First-principles data

Q: What does r2SCAN give for TiNbNi2Si4 (P4mm)?
A: The Im ε_inter at ħω = 3 eV is 15 and the Im ε_inter at ħω = 5 eV is 13.

Q: What does r2SCAN give for NbPd6Cu5 (#65)?
A: The Im ε_inter at ħω = 3 eV is 14 and the Im ε_inter at ħω = 5 eV is 5.9.

Q: What does r2SCAN give for Zn17Al2 (#166)?
A: The Im ε_inter at ħω = 3 eV is 8.4 and the Im ε_inter at ħω = 5 eV is 1.9.

Q: What does r2SCAN give for DyTc2 (#194)?
A: The Im ε_inter at ħω = 0.5 eV is 107, the Im ε_inter at ħω = 0.75 eV is 89, the Im ε_inter at ħω = 1 eV is 66, the Im ε_inter at ħω = 1.25 eV is 50, the Im ε_inter at ħω = 1.5 eV is 42 and the Im ε_inter at ħω = 2 eV is 29.

Task: estimate the r2SCAN result for Ir2In2B (#71).
Answer: Im ε_inter at ħω = 3 eV 8.3 and Im ε_inter at ħω = 5 eV 11

Q: What does r2SCAN give for Ir6In5B2 (P-62m)?
A: The Im ε_inter at ħω = 3 eV is 9.5 and the Im ε_inter at ħω = 5 eV is 12.

Q: What does r2SCAN give for ZrAu2Zn3 (#191)?
A: The Im ε_inter at ħω = 3 eV is 16 and the Im ε_inter at ħω = 5 eV is 8.3.

Task: estimate the r2SCAN+rVV10 result for Ca4PtBiO (#107).
Answer: Im ε_inter at ħω = 0.5 eV 3.2, Im ε_inter at ħω = 0.75 eV 3.1, Im ε_inter at ħω = 1 eV 7.1, Im ε_inter at ħω = 1.25 eV 5.9, Im ε_inter at ħω = 1.5 eV 2.4 and Im ε_inter at ħω = 2 eV 4.9